{"compound": "orthorhombic IrLa2B10", "space_group": "Pbam", "system": "Mössbauer hyperfine parameters of 193Ir", "method": "r2SCAN", "isomer shift at Ir nuclei with respect to a metallic Ir absorber [mm/s]": 0.80}
{"compound": "orthorhombic ordered Sn0.5Ge0.5O2", "space_group": "Cmmm", "system": "aluminum-for-tin substitution (AlSn), 25% Al substitution", "method": "r2SCAN", "remark": "doubtful", "net μ_spin per cell [μB]": 0.185, "largest on-site spin moment [μB]": 0.049}
{"compound": "orthorhombic MnSiN2", "space_group": "Pna21", "method": "r2SCAN", "average frequency weighted by the Mn partial VDOS [cm-1]": 196, "average frequency weighted by the Si partial VDOS [cm-1]": 518, "average frequency weighted by the N partial VDOS [cm-1]": 616}
{"compound": "tetragonal ordered BeTe0.75Se0.25", "space_group": "P-4m2", "system": "vacant beryllium site (VBe), at (0, 0.5, 0.61), Wyckoff 2g, synthesis conditions most conducive to this defect", "method": "r2SCAN with HSE06 band edges", "remark": "further charges may be stable", "defect formation energy of the -1 charge state for E_F at the valence band edge [eV]": 2.18, "defect formation energy of the -2 charge state for E_F at the valence band edge [eV]": 3.17}
{"compound": "hexagonal Al3AgMg2", "space_group": "P63/mmc", "method": "r2SCAN", "free-carrier plasma frequency [eV]": 5.53, "Fermi velocity v_F (rms) [×10⁵ m/s]": 7.73, "product of resistivity and mean free path [×10⁻¹⁶ Ω m²]": 13.4, "minimum plasma frequency [eV]": 4.23, "highest plasma frequency ω_p in any direction [eV]": 6.08, "ρλ product along the best axis [×10⁻¹⁶ Ω m²]": 11.4}
{"compound": "triclinic C14H9IN4O2", "space_group": "P-1", "method": "r2SCAN+rVV10", "mean net atomic charge of C from Bader analysis [e]": 0.09, "mean net atomic charge of H from Bader analysis [e]": 0.10, "mean net atomic charge of O from Bader analysis [e]": -0.50, "mean net atomic charge of N from Bader analysis [e]": -0.32, "mean net atomic charge of I from Bader analysis [e]": 0.15}
{"compound": "orthorhombic CoMo3B3", "space_group": "Cmcm", "method": "r2SCAN", "theoretical density [g/cm3]": 8.84, "E_hull (compound itself excluded from the hull) [meV/atom]": -5, "cohesive energy per atom [eV per atom]": 6.23, "density of states at the Fermi energy [per eV per atom]": 0.46}
{"compound": "chalcopyrite MgSnAs2", "space_group": "I-42d", "system": "electrons", "method": "HSE06 with spin–orbit coupling", "thermopower at 600 K for a doping level of 1e+18 cm⁻³ [μV K⁻¹]": -294, "thermopower at 600 K for a doping level of 1e+19 cm⁻³ [μV K⁻¹]": -126, "thermopower at 600 K for a doping level of 1e+20 cm⁻³ [μV K⁻¹]": -69}
{"compound": "I-4 ZnIn2Te4(100) on F-43m InP(100), fit 2", "method": "r2SCAN+rVV10", "ideal work of separation [J/m²]": 1.23, "d_min (film–substrate) [Å]": 2.29, "interface dipole [eV]": 0.480}
{"compound": "rhombohedral TaScMg2O6", "space_group": "R3", "system": "600 K", "method": "r2SCAN", "frequency at 50% cumulative lattice thermal conductivity for 100 nm grains [cm-1]": 82, "frequency at 90% cumulative lattice thermal conductivity for 100 nm grains [cm-1]": 278}
{"compound": "Fe4Co3Ni", "space_group": "Im-3m", "system": "double counting: fixed, bands: pbesol, kelvin: 600", "method": "PBEsol+DMFT at 600 K with a fixed double counting", "magnetic-ion character at the poorer band edge in DMFT, set to 0 if gapless or if a wide band determines the gap [%]": 0.00, "DMFT average long-lived local moment per Fe atom [μB]": 2.31}
{"compound": "rhombohedral Al3ZnCa2", "space_group": "R-3m", "method": "PBEsol", "average volume per atom [Å³/atom]": 20.4}